Calculated properties

Formula, Space group, Case, Functional, Remark, Result
ordered Mg₀.₂₅Cd₀.₇₅S, P4̄3m, S antisite on the Cd site, r2SCAN+rVV10 with HSE06 band edges, -, 0–0 transition energy for electron capture starting from charge state +1 1.77 eV; lattice relaxation energy for electron capture by the +1 charge state 0.62 eV; mean phonon energy ħω for electron capture at q = +1 25 meV; classical barrier for nonradiative electron capture in the +1 charge state 0.54 eV; peak photon energy emitted if electron capture by the +1 charge state is radiative 1.15 eV; full width at half maximum of the emission band at 300 K for electron capture at charge +1 0.44 eV
PbTi3O7, P21/m, interstitial Ti, r2SCAN with HSE06 band edges, further charges may be stable, zero-phonon energy for hole capture at a centre of charge +3 2.85 eV; relaxation energy for hole capture in charge state +3 0.67 eV; average phonon energy for hole capture in charge state +3 86 meV; lower bound on the Huang–Rhys factor S for hole capture in charge state +3 7.8; classical hole capture barrier (q = +3) 1.77 eV; PL band maximum ħω_max for radiative capture of a VBM hole in charge state +3 2.18 eV
Ag2ZnSnS4, I-4, N on S's site, r2SCAN with HSE06 band edges, -, 0–0 transition energy for electron capture starting from charge state 0 0.92 eV; lattice relaxation energy for electron capture by the 0 charge state 0.17 eV; mean phonon energy ħω for electron capture at q = 0 38 meV; lower bound on the Huang–Rhys factor S for electron capture in charge state 0 4.5; classical barrier for nonradiative electron capture in the 0 charge state 0.80 eV; peak photon energy emitted if electron capture by the 0 charge state is radiative 0.75 eV
Pb₃GeO₅, P2₁, "substitutional Bi impurity at the Pb site, site 2a at 0.48 0.25 0.05", r2SCAN with HSE06 band edges, -, zero-phonon energy for hole capture at a centre of charge 0 2.87 eV; relaxation energy for hole capture in charge state 0 1.36 eV; average phonon energy for hole capture in charge state 0 37 meV; lower bound on the Huang–Rhys factor S for hole capture in charge state 0 36.5; classical hole capture barrier (q = 0) 0.42 eV; PL band maximum ħω_max for radiative capture of a VBM hole in charge state 0 1.51 eV